Calculated properties

## pyrite-type PdSb$_{2}$
r2SCAN with the coupling to phonons results
Sommerfeld constant γ from r2SCAN: 2.69 mJ/(mol K²)